Calculations on Sn3ZnSb2 (Pmma, #51) with r²SCAN+rVV10 yield a mass per unit volume of 5.69 g/cm³, an energy relative to the most stable decomposition products of 11 meV/atom, an E_coh per atom of 2.99 eV atom⁻¹ and a total DOS at the Fermi energy of 0.03 per eV per atom.
With r²SCAN+rVV10, we obtain for La2LiRbS4 (Cmcm, #63) an electron effective mass m_n* (density of states) of 0.91 m0, an effective conduction band density of states (300 K) of 2.2e+19 per cm³, an energy separation to the next conduction band of 0.00 eV, a hole mass of 1.8 m0, a density of states effective mass of holes of 3.5 m0 and a N_v at 300 K of 1.6e+20 per cm³.
Calculations on Ni2NdB2C (I4/mmm, #139) with r2SCAN yield an average Bader volume of Nd of 16.6 Å³, an average Bader volume of Ni of 12.0 Å³, an average Bader volume of B of 6.6 Å³ and an average Bader volume of C of 13.7 Å³.
Calculations on SnLiS2 (R-3m, #166) with r²SCAN+rVV10 yield a cell volume per atom of 19 Å3/atom.
Calculations on Cr2TiS6 (C2/m, #12) with OFR2 yield an electronic density of states near the Fermi level (within about 0.4 eV) of 0.501 states/eV per atom, a near-E_F spin polarization of 62.03 % and a largest on-site spin moment of 2.515 μ_B.
Calculations on interstitial V in ScVO4 (Cmcm) (in the growth that favours it most) with r²SCAN with HSE06 band edges yield a formation energy in the +4 charge state with the Fermi level at the valence band maximum of -8.80 eV, a formation energy in the +3 charge state with the Fermi level at the valence band maximum of -6.74 eV, a formation energy in the +2 charge state with the Fermi level at the valence band maximum of -4.43 eV, a formation energy in the +1 charge state with the Fermi level at the valence band maximum of -0.98 eV and a formation energy in the -1 charge state with the Fermi level at the valence band maximum of 7.25 eV.
With r²SCAN+U, we obtain for a random alloy of V0.75Pd0.25F3 (C2/c) a cell volume per atom of 13 Å3/atom.
With r²SCAN+rVV10, we obtain for IrGdCl6 (C2, #5) an energy above the convex hull of 57 meV/atom, an E_coh per atom of 4.14 eV atom⁻¹, a mass per unit volume of 4.63 g/cm³ and a ΔE_f with SOC of -1.678 eV atom⁻¹.
Calculations on ReAl5 (Amm2) with PBEsol yield a cell volume per atom of 15 Å3/atom.
Calculations on Ga3In3Sb2P4 (Cm, #8) (ε_biax = +1.6% in the (001) plane) with CHGNet 0.3.0+D3(BJ) (machine-learned potential) (remark: without LO-TO splitting) yield an ω_max(Γ) of 267 cm⁻¹.
Calculations on PtRu3Y2Si4 (P-4m2, #115) with r2SCAN yield an imaginary part of the dielectric constant due to interband transitions at 3 eV of 9.2 and an imaginary part of the dielectric constant due to interband transitions at 5 eV of 8.5.
With HSE06, we obtain for a (10-10)-oriented surface of praseodymium oxyselenide (Pr2O2Se) (P-3m1, #164) (terminated by a half layer of Se over PrO, from the bulk band edges) (remark: 4f levels left out) a surface IP of 6.0 eV.
Calculations on a neutral H interstitial in CdS (R3m) (24-atom cell) with HSE06 (remark: doubtful: the moment doesn't fit the electron count, so bands are partly filled on this k-mesh) yield a computed widest gap in the density of states around E_F of 1.675 eV, a computed energy gap between occupied and unoccupied states of 0.000 eV, a total magnetic moment per cell of 0.750 μ_B and a largest on-site spin moment of 0.168 μ_B. In the lab, undoped CdS (wurtzite, P63mc) shows a band gap of 2.5 eV.
Calculations on MgCsP (P4/nmm, #129) with PBEsol yield an E_form of -0.7 eV atom⁻¹.
Calculations on the 2D heterostructure Bi2Te2S/germanium monohydride with HSE06 with r²SCAN's spin-orbit shift yield a computed band gap E_g of GeH of 1.95 eV.
Calculations on Sr2GdRuO6 (P21/c) with r2SCAN yield a lowest optical phonon frequency at Γ of 81 cm⁻¹.